First-principles data

the Boltzmann equation for a metal (on r2SCAN's electron-phonon coupling, with PBEsol's spin-orbit correction) gives TlPb (P4/mmm, #123) (spin-orbit: if heavy) a resistivity due to phonon scattering at room temperature, calculated with the r2SCAN functional and any correction for spin-orbit interaction of 40.46 μΩ cm, a smallest principal value of the phonon-limited resistivity tensor at room temperature of 40.12 μΩ cm, a maximum-to-minimum directional resistivity ratio of 1.03, an electron λ_mfp (300 K, r2SCAN, any SOC correction applied) of 3.1 nm, a Drude relaxation time at room temperature (r2SCAN, with any spin-orbit correction) of 2.3 fs and a r2SCAN resistivity of a square wire of width 8 nm at room temperature, including any spin-orbit correction of 47.6 μΩ cm.